crystal & symmetry & functional & result \\
\hline
hexagonal TaCr$_2$AlC$_2$ & P6$_3$/mmc & r²SCAN+rVV10 & volume of the unit cell 140.7 Å³; number of formula units Z 2 \\
Ga5PSb4 & R3m & PBEsol & unit cell volume (hexagonal axes) 803.9 Å³; number of formula units Z 3 \\